Calculated properties

We ran PBEsol+D3(BJ) on cubic antiperovskite Ca3GeO (Pm-3m) and found that its volume of the conventional unit cell (5 atoms) is 97.81 Å³.
We ran r²SCAN on Co2 P1 Sn1 (Pmmn) and found that its volume of the unit cell (8 atoms) is 110.2 Å³ and its volume per atom is 13.78 Å³.
We ran r²SCAN on Cu2 Mn1 Pt1 (I4/mmm) and found that its volume of the unit cell (8 atoms) is 105.9 Å³.
When Au5 Ca2 Si1 (I4mm) is calculated with r²SCAN, the volume of the conventional unit cell (16 atoms) is 371.4 Å³.
When Cd1 Pt4 Sc1 (F-43m) is calculated with HSE, the unit cell volume (Z = 4) is 415.5 Å³.
We ran GGA-PBEsol on Cd2 S3 Sn4 Te3 (P2/m) and found that its volume of the conventional unit cell is 316.8 Å³ and its number of atoms in the cell is 12.
We ran r²SCAN on Au1 Ir1 La2 (P2_1/m) and found that its unit-cell volume (Z = 2) is 208.6 Å³ and its volume per atom is 26.07 Å³.
When copper gallium oxide (CuGaO2) (R3m) is calculated with SevenNet-l3i5 (machine-learned potential), the cell volume (hexagonal axes) is 148.7 Å³ and the number of atoms in the cell is 12.
We ran GGA-PBEsol on Fe1 I1 Sb1 (Pmn2_1) and found that its volume of the conventional unit cell (Z = 2) is 127.1 Å³ and its volume per atom is 21.19 Å³.
When MnRuAl (P4/nmm) is calculated with LDA, the unit cell volume is 72.10 Å³ and the number of atoms in the cell is 6.
We ran GFN1-xTB (tight binding) on Al1 B5 N6 (P-62m) and found that its unit cell volume is 122.8 Å³ and its number of formula units Z is 1.
When Bi1 O4 Zr1 (P-1) is calculated with HSE, the conventional cell volume is 316.6 Å³ and the number of formula units Z is 4.
When alpha-osmium tetraphosphide (P2_1/c) is calculated with LDA, the unit cell volume (10 atoms) is 150.6 Å³.
We ran r2SCAN+rVV10 on Cu1 Rb1 S3 Th1 (Cmcm) and found that its volume of the conventional unit cell (24 atoms) is 616.3 Å³.
When Co1 La1 N3 (C2/m) is calculated with PET-MAD-S 1.6+D3(BJ) (machine-learned potential), the unit cell volume (Z = 4) is 300.9 Å³ and the volume per atom is 15.04 Å³.
We ran HSE on Ag6 In1 (C2/m) and found that its cell volume V is 255.9 Å³ and its number of formula units Z is 2.
When Ca1 H4 Rb2 (I4/mmm) is calculated with r2SCAN+rVV10, the conventional cell volume is 290.9 Å³ and the number of formula units Z is 2.
We ran r2SCAN+D4 on bismuth oxyselenide (Bi2O2Se) (C2/c) and found that its unit-cell volume (20 atoms) is 396.7 Å³.
We ran r²SCAN on B2 O6 Pd1 Yb2 (P-1) and found that its volume of the conventional unit cell is 128.0 Å³ and its number of formula units Z is 1.
We ran GGA-PBEsol on Co1 Zn2 Zr3 (P4/mmm) (remark: not the ground state; doubtful) and found that its cell volume is 102.0 Å³ and its number of atoms in the cell is 6.
We ran MEAM (force field) on fcc palladium and found that its unit cell volume is 58.82 Å³, its number of atoms in the cell is 4 and its volume per atom is 14.71 Å³.
We ran GGA-PBEsol on Y3PdIn2Al3 (P-62m) and found that its unit cell volume is 192.1 Å³ and its number of formula units Z is 1.
We ran HSE on C1 Pb1 Si1 (Cm) and found that its unit cell volume (12 atoms) is 270.1 Å³.
We ran GGA-PBEsol on K2InBiBr6 (R3) and found that its conventional cell volume (hexagonal axes, Z = 3) is 1127 Å³.